First-principles data

r2SCAN+rVV10 gives the (0001) surface of 1T-PtS2 (P-3m1) (ending in S over Pt, from the bulk band edges) a surface electron affinity of 5.07 eV.
r2SCAN+rVV10 predicts that PtSe2O5 (C2/c) (remark: without LO-TO splitting) has a highest optical phonon frequency at Γ of 819 cm^-1.